First-principles data

Calculations on MgZn4S4O (Imm2, no. 44) with r²SCAN yield a cell volume V (Z = 2) of 360.3 Å³.